- InGa₂AlP₄ in P4̄2m, No. 111: DFT (PBEsol) average volume per atom 21.4 Å3/atom
- NaBa₃Ru₂O₉ in P3̄m1, No. 164: r2SCAN+SOC density of states within about 0.4 eV of the Fermi energy 0.618 states/eV per atom
- NaAgPbCl₄ in Imma, No. 74: r2SCAN+rVV10 energy above the convex hull 62 meV atom⁻¹, cohesive energy per atom 3.18 eV atom⁻¹, density 4.21 g cm⁻³, spin-orbit-corrected formation energy per atom -1.326 eV atom⁻¹
- Rh2Al8Si in C2/m: r2SCAN meta-GGA average Bader charge of Si -2.19 e
- ScPd₂Zn₉ in R3̄m, No. 166: r2SCAN meta-GGA L* 79, a* value 1, CIELAB b* 0.00, CIELAB chroma 1
- CuAu-type InCuS₂, on the lattice of YCuS2: r2SCAN meta-GGA density of states within about 0.4 eV of the Fermi energy 0.478 states/eV per atom
- InN in F4̄3m, No. 216: DFT (PBEsol) calculated E_gap 0.00 eV; vs measured: band gap 0.61 eV (zincblende, direct)
- MgRu₄Si₃ in P4/mmm, No. 123: r2SCAN meta-GGA shear modulus μ 125 GPa, modulus of elasticity 320 GPa
- K₂P₃ in Fmmm, No. 69: r2SCAN+rVV10 and r2SCAN band center of the strongest IR absorption 131 cm⁻¹, integrated molar absorption coefficient of the strongest IR band 115 km/mol, total IR intensity 511 km/mol, frequency of the highest polar LO mode 505 cm⁻¹
- Bi₂CuFeO₆ in R3, No. 146: r2SCAN+U energy above the convex hull 40 meV atom⁻¹, density 8.70 g cm⁻³, spin-orbit-corrected formation energy per atom -1.177 eV atom⁻¹
- LaH2Cl in R-3m, sheet, 3 layers: r2SCAN+D3(BJ) (remark: doubtful: the cell may not be fully relaxed) cleavage energy 0.23 J/m^2
- α-SnS in Pnma, +2.4% biaxial strain in the (010) plane: ωB97X calculated minimum direct energy gap 6.095 eV; vs measured: unstrained SnS (orthorhombic, Pnma): smallest direct gap 1.3 eV (bulk)
- GeTe in P3m1, No. 156, sheet, 1 layer: vdW-DF-C09 cleavage energy 0.43 J/m^2
- Sr₃MnTi₂O₉ in P3̄m1, No. 164: r2SCAN+U energy above the convex hull 0.0 meV atom⁻¹, density 5.32 g cm⁻³
- NaFeO₂ in P4₁2₁2, No. 92: r2SCAN+U u_rms of Na along c at 298 K 0.108 Å, Na RMS displacement ⊥ c at 298 K 0.150 Å, u_rms of Fe along c at 298 K 0.082 Å, Fe RMS displacement ⊥ c at 298 K 0.089 Å, u_rms of O along c at 298 K 0.098 Å, O RMS displacement ⊥ c at 298 K 0.118 Å
- Zr₃ZnS in Cmcm, No. 63: DFT (PBEsol) Allen–Dynes logarithmic average frequency 11.4 meV, London magnetic penetration depth of the defect-free crystal 99 nm, ξ0 (clean limit) 77 nm, Fermi-surface variation of the superconducting energy gap Δ 52 %, electron–phonon coupling constant times mean square phonon energy 182 meV²